Simulation summary

When Ta2VSe6 [C2/m] is calculated with r²SCAN+rVV10, the calculated band gap E$_{g}$ is 0.0 eV. We ran GAM on FeVP$_{2}$O$_{8}$F$_{2}$ [#2] and found that its calculated band gap E$_{g}$ is 1.0 eV. We ran DFT-r2SCAN on HfPd [#129] and found that its calculated band gap E$_{g}$ is 0.0 eV. When SrAu$_{2}$MgSn [#119] (on the lattice of SrAu2ZnSn) is calculated with r²SCAN+SOC, the calculated band gap E$_{g}$ is 0.0 eV.